DFT results

Calculations on orthorhombic Ba5 O8 Sr1 Ti1 (space group Immm) with DFT-r2SCAN yield a cell volume V of 588.2 Å³ and a number of formula units Z of 2.

With r2SCAN+rVV10, we obtain for orthorhombic Se1 Te3 W2 (space group Cmce) a unit cell volume of 1178 Å³, a number of atoms in the cell of 48 and a volume per atom of 24.55 Å³.

With DFT-r2SCAN, we obtain for tetragonal Al2 Co1 Mn1 (space group P4/mmm) a unit cell volume of 49.56 Å³ and a number of atoms in the cell of 4.

Calculations on orthorhombic Ba1 Ga1 Ge1 Sr1 (space group Amm2) with DFT-HSE06 yield a unit cell volume of 262.0 Å³ and a number of formula units Z of 2.

Calculations on monoclinic CdC₄N₂H₁₄Br₄ (space group P2₁/c) with r2SCAN+D4 yield a volume of the conventional unit cell (50 atoms) of 595.5 Å³ and a volume per atom of 11.91 Å³.

With DFT-r2SCAN, we obtain for Hf2Zr3N4 (space group P-3m1) a volume of the conventional unit cell of 118.7 Å³ and a number of atoms in the cell of 9.

With DFT-r2SCAN, we obtain for hexagonal Pb3 Zn1 (space group P6₃/mmc) a unit-cell volume of 221.8 Å³, a number of atoms in the cell of 8 and a volume per atom of 27.72 Å³.

With r2SCAN+SOC, we obtain for Lu2Ti2O7 (space group C2/m) a cell volume of 311.6 Å³ and a number of formula units Z of 2.

With DFT-r2SCAN, we obtain for InSc5N6 (space group Cm) a volume of the conventional unit cell (24 atoms) of 328.7 Å³.

Calculations on orthorhombic Al1 Bi1 O3 (space group Pcca) with DFT-r2SCAN yield a unit cell volume of 267.0 Å³ and a number of formula units Z of 4.

With MS2, we obtain for tetragonal lead titanate (space group P4mm) a cell volume (5 atoms) of 61.27 Å³.

With DFT (LDA), we obtain for beta-lead fluoride a volume of the conventional unit cell of 195.7 Å³ and a number of formula units Z of 4.

With DFT-r2SCAN, we obtain for monoclinic O7 Sn1 Zr3 (space group P2₁/m) a unit cell volume (22 atoms) of 322.7 Å³.

With OFR2, we obtain for orthorhombic Hg1 La4 Mg2 Sn1 (space group Pmmm) (remark: doubtful: the cell isn't fully relaxed) a unit cell volume of 237.2 Å³ and a number of formula units Z of 1.

With PET-OMat-S (machine-learned potential), we obtain for stishovite (SiO2) (space group P42/mnm) a unit-cell volume of 48.30 Å³ and a number of formula units Z of 2.

Calculations on trigonal Al1 In1 Si2 Te6 (space group P312) with HSE06+D3 yield a unit cell volume of 303.7 Å³ and a number of formula units Z of 1.